DFT results

When tetragonal KCdI₂Br (P4/mmm) is calculated with rSCAN, the conventional cell volume is 194.5 Å³, the number of atoms in the cell is 5 and the volume per atom is 38.90 Å³. We ran MACE-MPA-0 (machine-learned potential) on monoclinic Ag₃AsS₂Te₂ (C2) and found that its unit cell volume (16 atoms) is 438.1 Å³. We ran r2SCAN on orthorhombic LaY₂Ni (Pnma) and found that its conventional cell volume is 451.7 Å³ and its number of atoms in the cell is 16. When ScAuGa2 (Cmcm) is calculated with r2SCAN, the volume of the conventional unit cell (Z = 4) is 281.1 Å³. We ran PET-OMat-S (machine-learned potential) on orthorhombic Bi₂Te₃ (bismuth(III) telluride) (Pnma) and found that its conventional cell volume is 756.1 Å³, its number of formula units Z is 4 and its volume per atom is 37.80 Å³. When hexagonal NbZn₂ (P6/mmm) is calculated with r²SCAN+rVV10, the unit cell volume (3 atoms) is 45.69 Å³. We ran PBEsol on rhombohedral NiSnCl₆ (nickel chlorostannate) (R3̄) and found that its cell volume (hexagonal axes) is 519.7 Å³ and its number of formula units Z is 3. When Zn3Bi2S2Cl8 (C2/m) is calculated with PET-MAD-S 1.6 (machine-learned potential), the volume of the conventional unit cell (30 atoms) is 726.8 Å³. We ran MS2 on Rh3InGaS2 (R-3m) and found that its unit cell volume (hexagonal axes, Z = 3) is 350.1 Å³. When rhombohedral ordered Sc₀.₅Ga₀.₅N (R3̄m) is calculated with LDA, the cell volume (hexagonal axes, 12 atoms) is 120.2 Å³ and the volume per atom is 10.02 Å³. When LaNi3Cu2 (Cmmm) is calculated with r²SCAN+rVV10, the volume of the unit cell is 170.8 Å³, the number of atoms in the cell is 12 and the volume per atom is 14.23 Å³. When monoclinic Mg₂Pd₈Sb (C2/m) is calculated with r2SCAN, the volume of the conventional unit cell (Z = 2) is 344.7 Å³.